1. strontium subnitride (P-3m1): r²SCAN volume of the unit cell (3 atoms) 89.52 Å³
2. rocksalt aluminum arsenide: r2SCAN+D4 volume of the unit cell 143.6 Å³, number of atoms in the cell 8
3. SnGeO3 (R3): LDA volume of the unit cell (hexagonal axes) 432.4 Å³, number of formula units Z 6
4. Ac3NbO6Cl3 (P21/m): r²SCAN volume of the unit cell 464.6 Å³, number of atoms in the cell 26, volume per atom 17.87 Å³
5. TaNb3N4 (Imm2): PET-MAD-S 1.6 (machine-learned potential) volume of the unit cell (16 atoms) 170.8 Å³, volume per atom 10.67 Å³
6. CdZnGe2As4 (I-4): r²SCAN volume of the unit cell 382.2 Å³, number of atoms in the cell 16
7. Lu2CO (R-3m): r²SCAN volume of the unit cell (hexagonal axes) 167.2 Å³, number of formula units Z 3
8. Sc16O15 (R-3m): r2SCAN+rVV10 volume of the unit cell (hexagonal axes, Z = 3) 1049 Å³
9. yttrium lithium fluoride (I41/a): B3LYP volume of the unit cell 292.6 Å³, number of formula units Z 4, volume per atom 12.19 Å³
10. LiMnInBr4 (P21/m): r2SCAN+U+rVV10 volume of the unit cell (Z = 2) 407.8 Å³
11. BaGaSi (P-6m2): LDA volume of the unit cell 76.38 Å³, number of formula units Z 1, volume per atom 25.46 Å³
12. FeIrSb4C6O6F26 (P1): r2SCAN+rVV10 volume of the unit cell 660.4 Å³, number of formula units Z 1